DFT results

crystal & space group & system & theory & remark & result \\
\hline
FeIrO$_{6}$Pd & P$\bar{3}$1c & - & r2SCAN+U & - & log moment slope with log volume 0.56; hydrostatic bulk modulus 186 GPa \\
AlCNSi & Pmn2$_{1}$ & temperature: 900, bands: hse06, carriers: holes, doping: 19 & derived from AMSET without the carriers' screening of phonons (r2SCAN's bands fitted to HSE06's, with spin-orbit coupling), and from the phonons' Boltzmann equation (r2SCAN+rVV10) & - & peak figure of merit with holes at 900 K for the lattice scaled from 300 K 0.0099 \\
amorphous Al$_{2}$MgO$_{4}$ & - & $\mathrm{Cu_{i}}$ defect & HSE06 & this method missed its lab check; a learned potential made the glass & standard deviation over sites of the vertical level above valence band (charge +3 to +2) 0.45 eV; standard deviation over sites of the vertical level above valence band (charge +2 to +1) 0.55 eV; standard deviation over sites of the vertical level above valence band (charge +1 to +2) 0.29 eV; standard deviation over sites of the vertical level above valence band (charge 0 to +1) 0.45 eV; standard deviation over sites of the vertical level above valence band (charge -1 to 0) 0.50 eV \\
Y$_{2}$(CO$_{3}$)$_{2}$(C$_{2}$O$_{4}$)·2H$_{2}$O(010) surface & Cmcm & top layer half a layer of O, then C, from the bulk band edges & r2SCAN+rVV10 & - & surface ionization energy 8.36 eV \\